r2SCAN with HSE06 band edges run on N2 O1 Zr2 [P1], Tb-on-Zr substitution (Tb_Zr), Wyckoff position 1a (0.79, 0.32, 0.04) (remark: further charges may be stable; 4f levels left out) finished: (−1/0) thermodynamic transition level above the valence band edge = 0.14 eV, (−1/0) thermodynamic transition level below the conduction band edge = 2.51 eV
r2SCAN with HSE06 band edges run on N12 O1 P6 Zn4 [I-43m], Li-on-Zn substitution (Li_Zn) finished: (−1/0) thermodynamic transition level above the valence band edge = 0.89 eV, (−1/0) thermodynamic transition level below the conduction band edge = 3.75 eV
HSE06 run on Cd2 O3 Zn1 [Imm2], Cl-on-O substitution (Cl_O), Wyckoff position 2b at (0, 0.5, 0.72) (remark: further charges may be stable) finished: (0/+1) thermodynamic transition level above the valence band edge = 1.25 eV, (0/+1) thermodynamic transition level below the conduction band edge = 0.01 eV
DD-RSH-CAM run on Sc2 Se3 [Fddd], F-on-Se substitution (F_Se), Wyckoff position 32h (0.12, 0.37, 0.21) (remark: further charges may be stable) finished: (0/+1) thermodynamic transition level above the valence band edge = 1.70 eV, (0/+1) thermodynamic transition level below the conduction band edge = 0.02 eV
HSE06 run on Ge1 N6 Sr7 [Pbcn], S-on-N substitution (S_N), Wyckoff 8d, x = 0.17, y = 0.09, z = 1.0 finished: (0/+1) thermodynamic transition level above the valence band edge = 2.14 eV, (0/+1) thermodynamic transition level below the conduction band edge = 0.01 eV
r2SCAN+rVV10 with HSE06 band edges run on C₄H₂Cl₂N₄O₂ [C2/c], vacancy on the H sublattice (V_H), at (0.1, 0.07, 0.01), Wyckoff 8f finished: (0/+1) thermodynamic transition level above the valence band edge = 1.94 eV, (0/+1) thermodynamic transition level below the conduction band edge = 1.56 eV, (−1/0) thermodynamic transition level above the valence band edge = 2.07 eV, (−1/0) thermodynamic transition level below the conduction band edge = 1.43 eV
r2SCAN+rVV10 with HSE06 band edges run on CsNiCl3-type CsCdBr₃, Ag-on-Cd substitution (Ag_Cd) finished: (0/+1) thermodynamic transition level above the valence band edge = 0.58 eV, (0/+1) thermodynamic transition level below the conduction band edge = 3.54 eV, (−1/0) thermodynamic transition level above the valence band edge = 1.36 eV, (−1/0) thermodynamic transition level below the conduction band edge = 2.76 eV
DD-RSH-CAM run on Si2ON2 [Cmc21], As on Si's site finished: (−1/+1) thermodynamic transition level above the valence band edge = 4.96 eV, (−1/+1) thermodynamic transition level below the conduction band edge = 3.18 eV, (−3/−1) thermodynamic transition level above the valence band edge = 6.84 eV, (−3/−1) thermodynamic transition level below the conduction band edge = 1.29 eV
r2SCAN+rVV10 with HSE06 band edges run on Al2 Ca1 Te4 [P4/nbm], vacancy on the Al sublattice (V_Al), Wyckoff 2d, x = 0.75, y = 0.25, z = 0.5 (remark: further charges may be stable) finished: (−1/+1) thermodynamic transition level above the valence band edge = 0.72 eV, (−1/+1) thermodynamic transition level below the conduction band edge = 1.25 eV, (−3/−2) thermodynamic transition level above the valence band edge = 1.33 eV, (−3/−2) thermodynamic transition level below the conduction band edge = 0.65 eV
HSE06 run on amorphous O₆₀Sr₂₀Ti₂₀, vacancy on the O site (V_O), mean of the individual site values (remark: this method failed its lab check; a learned potential made the glass) finished: (+1/+2) thermodynamic transition level above the valence band edge = 3.71 eV, (+1/+2) thermodynamic transition level below the conduction band edge = 1.10 eV
DD-RSH-CAM run on Ba1 F2 O5 Te1 W1 [P2₁/c], Cl-on-O substitution (Cl_O), 4e site (0.27, 0.74, 0.77) finished: (0/+1) thermodynamic transition level above the valence band edge = 3.20 eV, (0/+1) thermodynamic transition level below the conduction band edge = 2.70 eV, (−1/0) thermodynamic transition level above the valence band edge = 5.75 eV, (−1/0) thermodynamic transition level below the conduction band edge = 0.15 eV
HSE06 run on K1 P3 Si2 [C2/c], Si interstitial (Siᵢ) (remark: further charges may be stable) finished: (+2/+3) thermodynamic transition level above the valence band edge = 0.14 eV, (+2/+3) thermodynamic transition level below the conduction band edge = 1.54 eV, (+1/+2) thermodynamic transition level above the valence band edge = 1.19 eV, (+1/+2) thermodynamic transition level below the conduction band edge = 0.49 eV, (0/+1) thermodynamic transition level above the valence band edge = 1.41 eV, (0/+1) thermodynamic transition level below the conduction band edge = 0.28 eV
HSE06 run on AlSnSbO6 [P-31c], Al vacancy (remark: further charges may be stable) finished: (−3/−2) thermodynamic transition level above the valence band edge = 2.21 eV, (−3/−2) thermodynamic transition level below the conduction band edge = 1.35 eV
r2SCAN with HSE06 band edges run on beta-Si₃N₄, Na-on-Si substitution (Na_Si) finished: (−1/0) thermodynamic transition level above the valence band edge = 1.27 eV, (−1/0) thermodynamic transition level below the conduction band edge = 4.50 eV, (−3/−2) thermodynamic transition level above the valence band edge = 2.61 eV, (−3/−2) thermodynamic transition level below the conduction band edge = 3.16 eV
HSE06 run on hexagonal La2O3 [P-3m1], C on O's site finished: (−1/0) thermodynamic transition level above the valence band edge = 3.02 eV, (−1/0) thermodynamic transition level below the conduction band edge = 2.28 eV, (−2/−1) thermodynamic transition level above the valence band edge = 3.64 eV, (−2/−1) thermodynamic transition level below the conduction band edge = 1.67 eV
r2SCAN with HSE06 band edges run on 4H-SiC [P63mc], Ga on C's site, site 2b at 1/3 2/3 0.44 (remark: further charges may be stable) finished: (−1/0) thermodynamic transition level above the valence band edge = 1.81 eV, (−1/0) thermodynamic transition level below the conduction band edge = 1.33 eV [expt.: SiC (4H, P63mc): defect level above the valence band 0.3 eV (for Ga, acceptor), defect level above the valence band 290 meV, or 0.29 eV (for Ga, acceptor, Hall effect)]